r2SCAN gives Ac2GaSi (P2_1/m, no. 11) an electric field gradient Vzz at Si of -1.84 ×10²¹ V/m² and a silicon electric field gradient (EFG) asymmetry parameter of 0.91.

r2SCAN predicts that the (112) surface of HfMoAl (Imma) has a surface formation energy of 2.32 J/m2.

r2SCAN gives Y2Co3CuGe4 (P-4m2) a V/N of 15.9 Å3/atom.

r2SCAN gives TaW3Mo4 (Immm, no. 71) a formation energy from the elements of -0.06 eV per atom.

Eliashberg theory (on r²SCAN's linear response, with PBEsol's spin-orbit correction) gives BaPtIn6 (P4/mmm) a Sommerfeld coefficient γ (r2SCAN, SOC-corrected where applicable) of 7.89 mJ/(mol K²), an anisotropic Eliashberg Tc (r2SCAN, with any spin-orbit correction) of 0.0 K, an electron-phonon mass enhancement parameter λ of 0.36, an isotropic Eliashberg Tc of 0.0 K, a product λ⟨ω²⟩ of EPC constant and mean square phonon frequency in r2SCAN, with any SOC correction of 46 meV² and an ω_log (r2SCAN, with any SOC correction) of 9.1 meV.

r2SCAN predicts that FeSc4Cl5 (P4_2/nnm, no. 134) has a magnetization M of 0.00 μB per atom.

r2SCAN predicts that Hf2Nb2Ru (I4/mmm, no. 139) has a density of states at the Fermi level with spin-orbit coupling of 0.97 per eV per atom and an E_coh with spin-orbit coupling of 6.49 eV per atom.

r2SCAN gives V3Fe3C (Fd-3m, no. 227) a magnetization M of 0.66 μB per atom.